Calculated properties

CoNiSbI [#156]; rev-vdW-DF2 (remark: another spin order may be lower); total spin moment per formula unit 2.19 μB
CoNb2O6 [Pbcn]; revPBE; total magnetic moment 3.00 μB/formula unit
SmMoO4 [#141]; DFT-PBEsol (remark: another spin order may be lower); total spin moment 5.95 μB/formula unit
Cs2HgF4 [#139]; DFT (r2SCAN); total spin moment 0.00 μB/formula unit
Fe3RhN [#221]; DFT (r2SCAN); total magnetic moment 9.59 μB per formula unit
Hf2MnN [#63]; DFT-PBEsol (remark: another spin order may be lower); total spin moment 3.22 μB per formula unit
LaPtPO [#194]; r2SCAN+rVV10; total magnetic moment 0.00 μB per formula unit
CrRh6Sn [#123]; DFT (LDA); total spin moment 0.23 μB/formula unit